* BiCO3 in R-3m: r2SCAN+rVV10 heat capacity C_v at 50 K 26.5 J/(mol K), heat capacity C_v at 100 K 51.5 J/(mol K), heat capacity C_v at 200 K 71.0 J/(mol K), heat capacity C_v at 298 K 82.5 J/(mol K), heat capacity C_v at 600 K 104.5 J/(mol K), heat capacity C_v at 1000 K 115.5 J/(mol K)
* WNiPt6 in I4/mmm: r2SCAN meta-GGA convex hull distance ΔE_hull 38 meV/atom, crystal binding energy relative to isolated atoms 6.02 eV atom⁻¹, total density of states (TDOS) at E_F 0.67 per eV per atom, γ_bare 12.56 mJ/(mol K²), crystal density 19.87 g/cm3, formation energy E_f calculated with spin–orbit coupling (SOC) -0.172 eV atom⁻¹
* Cs3Ag2InF9 in P-3m1: r2SCAN meta-GGA convex hull distance ΔE_hull 14 meV/atom, crystal binding energy relative to isolated atoms 3.65 eV atom⁻¹, total density of states (TDOS) at E_F 0.18 per eV per atom, γ_bare 6.5 mJ/(mol K²), crystal density 5.51 g/cm3
* Heusler Co2HfSn: r2SCAN meta-GGA vibrational entropy S_vib at T = 50 K 8.8 J/(mol K), vibrational entropy S_vib at T = 100 K 39.2 J/(mol K), vibrational entropy S_vib at T = 200 K 92.8 J/(mol K), vibrational entropy S_vib at T = 298 K 129.2 J/(mol K), vibrational entropy S_vib at T = 600 K 197.2 J/(mol K), vibrational entropy S_vib at T = 1000 K 247.6 J/(mol K)
* V6NiGa in Pm-3: r2SCAN meta-GGA convex hull distance ΔE_hull 35 meV/atom, crystal binding energy relative to isolated atoms 4.63 eV atom⁻¹, total density of states (TDOS) at E_F 1.05 per eV per atom, γ_bare 19.84 mJ/(mol K²), crystal density 6.96 g/cm3
* CrCo2Ir in Amm2: r2SCAN meta-GGA convex hull distance ΔE_hull 100 meV/atom, crystal binding energy relative to isolated atoms 5.04 eV atom⁻¹, total density of states (TDOS) at E_F 0.63 per eV per atom, γ_bare 5.92 mJ/(mol K²), crystal density 12.22 g/cm3, formation energy E_f calculated with spin–orbit coupling (SOC) -0.027 eV atom⁻¹
* Mg2Zr3TaN6 in C2/m: r2SCAN meta-GGA convex hull distance ΔE_hull 69 meV/atom, crystal binding energy relative to isolated atoms 6.36 eV atom⁻¹, total density of states (TDOS) at E_F 0.28 per eV per atom, γ_bare 7.8 mJ/(mol K²), crystal density 7.26 g/cm3, formation energy E_f calculated with spin–orbit coupling (SOC) -1.593 eV atom⁻¹
* defect chalcopyrite mercury gallium telluride (HgGa2Te4): first-order quasi-harmonic phonons in HSE06 (with r2SCAN's k-mesh correction) HSE06 bulk modulus (Reuss average) at 300 K 27.8 GPa, mean linear thermal expansion coefficient from 300 to 1000 K calculated with HSE06 10.6 ×10⁻⁶ K⁻¹, coefficient of linear thermal expansion α_L at 300 K, averaged over directions (HSE06 hybrid functional) 10.3 ×10⁻⁶ K⁻¹, average Grüneisen parameter at 300 K (HSE06) 0.72, specific heat at constant pressure at 300 K calculated with HSE06 170.1 J/(mol K), rate of pressure rise with temperature at constant volume (HSE06, 300 K) 0.88 MPa/K
* Ni3InSn2 in P6/mmm: r2SCAN, harmonic upper edge divided by lower edge of the lowest-frequency gap in the r2SCAN phonon spectrum (set to 1 without a gap) 1, r2SCAN ZPE 28.7 meV/atom, DFT (r2SCAN) vibrational entropy at T = 298 K 208.8 J/(mol K)
* La2RhPtSi4 in Amm2: r2SCAN meta-GGA convex hull distance ΔE_hull 85 meV/atom, crystal binding energy relative to isolated atoms 5.68 eV atom⁻¹, total density of states (TDOS) at E_F 0.46 per eV per atom, γ_bare 8.64 mJ/(mol K²), crystal density 7.45 g/cm3, formation energy E_f calculated with spin–orbit coupling (SOC) -0.969 eV atom⁻¹
* Sc5CoGa4 in P4/mmm: PBEsol+DMFT Sommerfeld coefficient γ 17.46 mJ/(mol K²)
* Ba2CaF6 in Immm: r2SCAN meta-GGA vibrational entropy S_vib at T = 50 K 22.5 J/(mol K), vibrational entropy S_vib at T = 100 K 80.1 J/(mol K), vibrational entropy S_vib at T = 200 K 188.1 J/(mol K), vibrational entropy S_vib at T = 298 K 267.3 J/(mol K), vibrational entropy S_vib at T = 600 K 416.7 J/(mol K), vibrational entropy S_vib at T = 1000 K 530.1 J/(mol K)